First-principles data

Within r2SCAN+rVV10, Co₂FeAl(100)/lithium oxide (111) (remark: this method failed a lab check: work of separation) is found to have a work per unit area to separate the interface into two free surfaces of 0.980 J/m2.
Within r2SCAN+rVV10, P63/mmc Ti(10-11) on Pm-3n Nb3Te(110) is found to have a work per unit area to separate the interface into two free surfaces of 4.58 J/m2, a d_min (film–substrate) of 2.50 angstrom and a Φ(Ti) − Φ(Nb₃Te) of 0.346 eV.
Within r2SCAN+rVV10, arsenic(0001)/tungsten disulfide (0001) (remark: this method failed a lab check: work of separation) is found to have a work per unit area to separate the interface into two free surfaces of 0.30 J/m2.
lithium niobate (112̄0)/tetragonal germanium dioxide (100) was studied in r2SCAN+rVV10, where its work per unit area to separate the interface into two free surfaces equals 2.38 J/m2, its d_min (film–substrate) equals 1.86 angstrom and its dipole-induced potential shift at the interface equals -2.19 eV.